Simulation summary

BiTiSc2O6 [R3] was studied in MACE-MPA-0 (machine-learned potential), where its unit-cell volume (hexagonal axes) equals 382.3 Å³ and its number of formula units Z equals 3.
Within LDA, ZnZr5Ge3 [P63/mcm] is found to have a unit-cell volume of 322.0 Å³ and a number of atoms in the cell of 18.
Within r²SCAN, KMgBi [P63/mmc] is found to have a unit-cell volume of 219.6 Å³ and a number of atoms in the cell of 6.
Rh2Au2CSe [P4mm] was studied in rev-vdW-DF2, where its unit-cell volume equals 99.34 Å³, its number of atoms in the cell equals 6 and its volume per atom equals 16.56 Å³.
Pd6Cu4Au6B [Im-3m] was studied in r²SCAN, where its unit-cell volume (Z = 2) equals 504.2 Å³.
Al2Ga2PSb2As [C2] was studied in MS1, where its unit-cell volume equals 405.0 Å³ and its number of formula units Z equals 2.
CdCaO2 [P4/mmm] was studied in PBE, where its unit-cell volume (Z = 1) equals 59.85 Å³ and its volume per atom equals 14.96 Å³.
Within r²SCAN, BeCd4Te5 [Imm2] is found to have a unit-cell volume of 648.4 Å³ and a number of atoms in the cell of 20.
Within PET-OMat-S+D3(BJ) (machine-learned potential), ZrTeBrI [R3m] is found to have a unit-cell volume (hexagonal axes, 12 atoms) of 374.1 Å³.
Within PET-OMat-S (machine-learned potential), ordered Ge1.5Si1.5P4 [Pm] is found to have a unit-cell volume of 306.8 Å³ and a number of atoms in the cell of 14.
Within r²SCAN, Fe2ScYSi2 [P4/nmm] is found to have a unit-cell volume (Z = 2) of 204.8 Å³.
WTl2Br6 [Fm-3m] was studied in r²SCAN, where its unit-cell volume equals 1105 Å³ and its number of formula units Z equals 4.
Within PET-MAD-S 1.6 (machine-learned potential), Pb2K3Cl8 [P-1] is found to have a unit-cell volume (13 atoms) of 496.5 Å³ and a volume per atom of 38.19 Å³.
hexagonal perovskite Ta4Ba5O15 was studied in SevenNet-l3i5 (machine-learned potential), where its unit-cell volume (24 atoms) equals 357.1 Å³ and its volume per atom equals 14.88 Å³.
GaAl2BSb4 [Amm2] was studied in WC, where its unit-cell volume (16 atoms) equals 415.5 Å³.
Ca3BaSb2O [I4mm] was studied in LDA, where its unit-cell volume (14 atoms) equals 372.5 Å³ and its volume per atom equals 26.61 Å³.